Sc₃S₂ (space group R-3m, No. 166)
functional: r²SCAN
volume per atom: 19.6 Å3/atom

chalcopyrite BeGeAs₂
functional: r²SCAN
BTE-calculated LTC along the a axis at 300 K using r2SCAN: 46.57 W/m-K
b-axis lattice thermal conductivity at 300 K from the Boltzmann transport equation with r2SCAN: 46.57 W/m-K
lattice thermal conductivity along the c axis at 300 K (BTE, r2SCAN): 45.17 W/m-K
Λ_50 at 300 K (phonon BTE, r2SCAN): 336.5 nm
direction-averaged phonon thermal conductivity of the isotopically pure crystal at 300 K from the Boltzmann transport equation with r2SCAN: 48.84 W/m-K
four-phonon scattering fraction for heat-carrying modes at 300 K from the Boltzmann transport equation with r2SCAN: 5.9 %

Sc₂IrAl₈ (space group P4/mmm, No. 123)
functional: r²SCAN
volume per atom: 17.1 Å3/atom

Mn₃Sb(PO₄)₄ (space group Cm, No. 8)
functional: r2SCAN+U
3d-projected electron count per Mn site in the occupied bands: 5.0
mean energy of the filled manganese 3d states measured from the Fermi level: -3.95 eV
5s-projected electron count per Sb site in the occupied bands: 1.3
mean energy of the filled antimony 5s states measured from the Fermi level: -8.16 eV
5p-projected electron count per Sb site in the occupied bands: 1.2
mean energy of the filled antimony 5p states measured from the Fermi level: -7.24 eV

alpha-V₂O₅ (space group Pmmn, No. 59)
functional: r2SCAN+rVV10
energy above the convex hull: 13 meV atom⁻¹
E_coh per atom: 5.94 eV atom⁻¹
mass density: 3.50 g/cm^3
experiment: cohesive energy = 5.68 eV per atom (atomization enthalpy at 298 K, from measured heats, thermochemical cycle), density = 3.35 g/cm³ (298 K)

LaCu2Sb2 (space group Cmcm)
functional: r²SCAN
d_NN(Cu–Cu): 2.50 Å
shortest Cu–Sb bond length: 2.65 Å
d_NN(Sb–Sb): 3.09 Å
shortest La–Sb bond length: 3.29 Å

PdSe (space group P42/mbc)
functional: r²SCAN
dE_g/dP: -1.6 meV/GPa
calculated derivative of the band gap with respect to ln V: 0.17 eV
calculated change in the smallest direct energy gap per unit volumetric strain: -0.75 eV
bulk modulus −V(∂P/∂V): 104 GPa

Mn₃Co(110) surface (space group P4/mmm, No. 123), 7.9 Å thin film
functional: r²SCAN
net magnetic moment μ: 3.31 μ_B/atom